Simulation summary

At the r²SCAN+rVV10 level, amorphous 43.2Al₂O₃-40HfO₂-16.8La₂O₃ (mol%) (remark: a learned potential made the glass; this method failed its lab check; its conductivities tend to be low) shows a Allen-Feldman thermal conductivity (600 K) of 1.03 W/(m K).
At the DFT (r2SCAN) level, Pt₃Rh₃B₂ (Cmcm) shows a volume of 13 Å³ per atom.
According to r²SCAN+rVV10, Pb₂FeSb (I4/mmm) has a density of 9.63 g/cm³, an energy above competing phases of 136 meV/atom, a cohesive energy of 3.37 eV/atom and a states at Fermi level of 0.45 per eV per atom.
At the DFT (r2SCAN) level, PtNiCo₂ (I4̄m2) shows a field gradient's asymmetry (Ni) of 0.00.
At the DFT (r2SCAN) level, La3AgO5 (Pbca) shows a density of 5.90 g/cm³ and a cohesive energy of 6.29 eV/atom.
When TeSeO4 (Cc) is measured, the density is 4.927 g/cm³ (X-ray diffraction). At the hybrid DFT (HSE06) level, TeSeO₄ (Ima2) shows a computed least direct gap of 4.44 eV, a computed band gap with spin-orbit coupling of 4.15 eV, a density of 4.63 g/cm³ and an energy above competing phases of -22 meV/atom.
According to DFT (r2SCAN), GaIr₆Ru (P4/mmm) has an absorption of a small sphere in water (400 to 700 nm) of 8.0 μm²/μm³ and an absorption of a small sphere in water (700 to 1350 nm) of 2.0 μm²/μm³.
According to DFT (r2SCAN), Sn₃Co₂Ti₃ (P6̄2m) has a states at Fermi level with spin-orbit coupling of 0.65 per eV per atom.
At the DFT (r2SCAN) level, TaYB₄ (P6/mmm) shows an elastic constant (C11) of 556 GPa, an elastic constant (C12) of 41.8 GPa, an elastic constant (C13) of 120 GPa, an elastic constant (C33) of 421 GPa and an elastic constant (C44) of 237 GPa.
According to r²SCAN+rVV10 with HSE06 band edges, a chlorine-for-selenium substitution in InSbSe (Cm) (Wyckoff site 2a, x = 0.89, y = 0, z = 0.22) has a transition level above valence band (+1/-1) of 1.25 eV and a transition level below conduction band (+1/-1) of 0.26 eV.
At the DFT (r2SCAN) level, InZnNi₄Hf₂ (P3̄m1) shows a field gradient Vzz (Hf) of -11.1 ×10²¹ V/m², a field gradient's asymmetry (Hf) of 0.00, a quadrupole coupling size (Hf) of 907 MHz, a highest NQR line (Hf) of 194 MHz, a field gradient Vzz (Zn) of 7.94 ×10²¹ V/m² and a field gradient's asymmetry (Zn) of 0.00.
According to r²SCAN+rVV10, ZrTe₅ (Cmcm) has a nearest neighbours (Te–Te) of 2.75 Å and a nearest neighbours (Zr–Te) of 2.96 Å.
At the r²SCAN + SOC level, SnHfSe₃ (P2₁/m) shows a valence spin splitting of 0.00 meV, a valence spin splitting coefficient α of 0.00 eV Å, a conduction spin splitting of 0.00 meV and a conduction spin splitting coefficient α of 0.00 eV Å.
At the DFT-PBEsol level, AlTaSi (P2₁/m) (under biaxial strain of +1.5% in the (010) plane) shows a computed band gap of 0.0 eV.
At the r²SCAN + SOC level, Au₃CuTe₂ (R3̄m) shows a valence spin splitting of 0.00 meV, a valence spin splitting coefficient α of 0.00 eV Å, a conduction spin splitting of 0.00 meV and a conduction spin splitting coefficient α of 0.00 eV Å.
At the DFT (r2SCAN) level, GaNi₁₆Sr₂ (R3m) shows a magnetic moment of 0.4 μB per atom.